Calculated properties

[r²SCAN+rVV10] I-42d MgGeAs2(101) on P21 Te2O5(001): separation work = 1.36 J/m^2, shortest distance across the interface = 1.94 Å, interface dipole barrier = -1.46 eV
[HSE06+SOC] Al2SbAs (space group P-4m2), holes: Seebeck coefficient at 900 K and a carrier concentration of 1e+18 cm⁻³ = 613 μV K⁻¹, Seebeck coefficient at 900 K and a carrier concentration of 1e+19 cm⁻³ = 418 μV K⁻¹, Seebeck coefficient at 900 K and a carrier concentration of 1e+20 cm⁻³ = 239 μV K⁻¹, Seebeck coefficient at 900 K and a carrier concentration of 1e+21 cm⁻³ = 109 μV K⁻¹
[optB88-vdW] zircon-type gadolinium vanadate: elastic stiffness c33 = 292 GPa, elastic stiffness c44 = 42.9 GPa, elastic stiffness c66 = 13.6 GPa
[r2SCAN] Zn2Sc2O5 (space group R3m), at 600 K: κ_L along a = 5.6 W m⁻¹ K⁻¹, b-axis lattice thermal conductivity = 5.6 W m⁻¹ K⁻¹, κ_L along c = 4.0 W m⁻¹ K⁻¹
[WC] Al2CS (space group P-4m2): theoretical electronic band gap = 0.3 eV
[r²SCAN shifted to the HSE06 gap] alpha-SrSiO3 (space group C2/c): optical absorption edge at 1 μm⁻¹ (direct transitions only) = 7.10 eV, theoretical offset of the absorption onset above the band gap = 0.68 eV, optical absorption edge at 10 μm⁻¹ (direct transitions only) = 7.97 eV, α_direct at λ = 589 nm = 0.00 per μm, ideal solar cell efficiency η (thickness L = 0.5 μm, direct absorption) = 0.0 %
[r²SCAN+rVV10] Ag8BiTe6 (space group R-3): D(E_F) = 0.47 per eV per atom
[HSE06] glassy O-Hf-Si-N (18.2 at.% Hf, 18.2 at.% Si and 18.2 at.% N, balance O), Sn_Si (remark: this method failed its lab check in oxides; a learned potential made the glass; the carrier often lies away from the defect): σ[ε(+1/0)] over sites, level referenced to the VBM = 0.21 eV
[PBEsol+DMFT at 600 K with a fixed double counting] Ca4Y2Mn3Al9 (space group C2/m): DMFT magnetic-ion character of the band-edge states (lesser of the two edge values, 0 if there is no gap or a broad band defines it) = 0.00 %, DMFT average long-lived local moment per Mn atom = 3.37 μB
[r2SCAN] CuSc0.233Ga0.767O2 (space group R-3m), configurationally random alloy: formation energy per atom = -1.7 eV atom⁻¹
[r2SCAN] Ti4N5 (space group I4/m): principal EFG component V_zz at the Ti site = -3.13 ×10²¹ V/m², η_Q(Ti) = 0.76, magnitude of e²qQ/h at the Ti site = 18.7 MHz, highest-frequency Ti NQR line = 3.76 MHz
[r²SCAN, for the best-conducting or the mean polarisation] LiCa2Ge6 (space group Amm2): lowest plasmon energy for the most conductive or the average polarisation = 15.50 eV
[r2SCAN] ScCu contact on F-terminated diamond(001): areal energy density of the interface = -2.61 J/m^2
[r²SCAN+U] K2MnPO3F4 (space group P21/c): average K Bader charge = 0.91 e, average Mn Bader charge = 2.01 e, average P Bader charge = 3.88 e, average O Bader charge = -1.52 e, average F Bader charge = -0.79 e
[r²SCAN+rVV10] Rb5Nb2S4Cl9 (space group Immm): principal EFG component V_zz at the Nb site = 10.1 ×10²¹ V/m², η_Q(Nb) = 0.30, magnitude of e²qQ/h at the Nb site = 78.2 MHz, highest-frequency Nb NQR line = 12.9 MHz, principal EFG component V_zz at the S site = 19.0 ×10²¹ V/m², η_Q(S) = 0.22
[r²SCAN+SOC] In2Se2S (space group I41md), holes in the valence band: Seebeck coefficient at 300 K and a carrier concentration of 1e+18 cm⁻³ = 519 μV K⁻¹, Seebeck coefficient at 300 K and a carrier concentration of 1e+19 cm⁻³ = 329 μV K⁻¹, Seebeck coefficient at 300 K and a carrier concentration of 1e+20 cm⁻³ = 178 μV K⁻¹, Seebeck coefficient at 300 K and a carrier concentration of 1e+21 cm⁻³ = 75 μV K⁻¹
[r2SCAN] La2Pd2SbAs (space group P-6m2): La 5d PDOS at E_F (states/eV/La atom) = 0.40, La 4f PDOS at E_F (states/eV/La atom) = 0.027, Pd 4d PDOS at E_F (states/eV/Pd atom) = 0.041, Sb 5s PDOS at E_F (states/eV/Sb atom) = 0.002, Sb 5p PDOS at E_F (states/eV/Sb atom) = 0.043, As 4s PDOS at E_F (states/eV/As atom) = 0.002
[r2SCAN] full-Heusler Co2MnSb(311): E_vac − E_F = 4.2 eV
[r2SCAN] AuInGa2 (space group P21/m): Au 5d PDOS at E_F (states/eV/Au atom) = 0.081, In 5s PDOS at E_F (states/eV/In atom) = 0.11, In 5p PDOS at E_F (states/eV/In atom) = 0.25, Ga 4s PDOS at E_F (states/eV/Ga atom) = 0.098, Ga 4p PDOS at E_F (states/eV/Ga atom) = 0.26
[PET-OMAD-S (machine-learned potential)] NaAu3Co4O8 (space group Imm2): maximum zone-centre vibrational frequency of the computational cell = 649.6 cm^-1
[r²SCAN+rVV10 with HSE06 band edges] P63mc ZnO(11-20) on R-3m SrCN2(01-12): valence band offset (ZnO relative to SrCN2) = -0.816 eV, conduction band offset (ZnO relative to SrCN2) = -2.70 eV
[r²SCAN shifted to the HSE06 gap+SOC] KBi2SbO6 (space group R3): ordinary index n_o at 589 nm (E ⊥ c) = 2.43, n (E ∥ c, λ = 589 nm) = 2.34
[r2SCAN] SrMgAu2Zn2 (space group P-3m1): wavelength at the reflectance minimum = 460 nm, reflectivity at the bottom of the spectral dip = 39 %
[r2SCAN] indium vanadate (space group I41/amd): frequency ω of the strongest infrared-active mode = 793 cm^-1, intensity of the strongest infrared line = 3192 km/mol, total intensity of the IR-active modes = 6116 km/mol, wavenumber of the highest-lying longitudinal polar phonon = 953 cm^-1